First-principles data

monoclinic Cu2SiS3 [Cc] by PET-OMat-S (machine-learned potential) → volume of the unit cell (Z = 4) 427.3 Å³
Li3Lu3Zn2Ag [P-62m] by SevenNet-l3i5 (machine-learned potential) → volume of the unit cell (9 atoms) 182.8 Å³
C8H4N2O2 [P21/c] by rVV10 → volume of the unit cell 335.7 Å³, number of atoms in the cell 32
Zr9Mo4O3 [P63/mmc] by DFT-r2SCAN → volume of the unit cell 550.7 Å³, number of formula units Z 2
RhMgDy2 [Fm-3m] by DFT-r2SCAN → volume of the unit cell 359.4 Å³, number of atoms in the cell 16
AuSn2Sb2 [C222] by DFT-r2SCAN → volume of the unit cell (20 atoms) 528.6 Å³
iron diantimonide [Pa-3] by PET-OMat-S (machine-learned potential) → volume of the unit cell (12 atoms) 264.7 Å³
Cd2Pb3S2Se3 [R3m] by vdW-DF3-opt1 → volume of the unit cell (hexagonal axes) 749.8 Å³, number of formula units Z 3, volume per atom 24.99 Å³
MnAg3 [Pmm2] by PET-OMat-S (machine-learned potential) → volume of the unit cell (Z = 1) 69.15 Å³
Co6HfGe6 [P6/mmm] by DFT-PBE → volume of the unit cell 171.9 Å³, number of atoms in the cell 13, volume per atom 13.22 Å³
MgK2H2F2 [I4/mmm] by DFT-PBEsol → volume of the unit cell (Z = 2) 215.5 Å³
FeCuSiS4 [I-4] by DFT-r2SCAN → volume of the unit cell (14 atoms) 272.4 Å³
PtSn2S3Se3 [Cm] by r2SCAN+rVV10 → volume of the unit cell (18 atoms) 417.7 Å³
GaAlAs2 [Pmm2] by DFT-r2SCAN → volume of the unit cell 273.8 Å³, number of formula units Z 3
VYSe4 [I41/amd] by PET-OMAD-S (machine-learned potential) → volume of the unit cell 645.6 Å³, number of formula units Z 4
YNaTe4O10 [P42/nbc] by r2SCANh → volume of the unit cell (Z = 4) 1076 Å³
MgCo2MnO4 [Pm] by r2SCAN+U → volume of the unit cell 98.16 Å³, number of atoms in the cell 8
GeSbTe3 [R-3] by PET-OMat-S+D3(BJ) (machine-learned potential) → volume of the unit cell (hexagonal axes) 938.5 Å³, number of atoms in the cell 30
SrAs3 [C2/m] by MACE-MPA-0 (machine-learned potential) → volume of the unit cell 408.2 Å³, number of formula units Z 4
Ga2Pt4GdCs [P-6m2] by DFT-r2SCAN → volume of the unit cell (Z = 1) 183.7 Å³
AlCrCo2 [Fm-3m] by DFT-r2SCAN → volume of the unit cell (Z = 4) 181.9 Å³
SnBaNa2O4 [I-42m] by DFT-r2SCAN → volume of the unit cell 256.0 Å³, number of atoms in the cell 16
Pt3Ag2IrMo2 [Pmm2] by DFT-PBEsol → volume of the unit cell (Z = 1) 121.2 Å³
Sr2BiI [R-3m] by DFT-PBEsol → volume of the unit cell (hexagonal axes, 12 atoms) 472.5 Å³, volume per atom 39.38 Å³
NiMnS2 [R-3m] by DFT-r2SCAN → volume of the unit cell (hexagonal axes) 178.3 Å³, number of formula units Z 3, volume per atom 14.86 Å³
In5C3N [P63mc] by DFT (LDA) → volume of the unit cell 287.0 Å³, number of formula units Z 2
Nb2TiHfGe2 [Fmm2] by DFT-PBEsol → volume of the unit cell 414.1 Å³, number of formula units Z 4
tantalum carbide [P63/mmc] by DFT-r2SCAN → volume of the unit cell (Z = 2) 52.37 Å³
InNbO4 [Cc] by r2SCAN+rVV10 → volume of the unit cell (48 atoms) 581.5 Å³
CsF2 [I4/mmm] by PET-OMat-S (machine-learned potential) (remark: doubtful: it relaxed to a cell whose proportions differ from the given one's by over 8%) → volume of the unit cell 147.1 Å³, number of formula units Z 2
indium monoselenide [I4/mmm] by DFT-r2SCAN → volume of the unit cell (Z = 4) 200.3 Å³
AlScCs2F4Cl4 [I4/mmm] by DFT-r2SCAN → volume of the unit cell (Z = 2) 538.5 Å³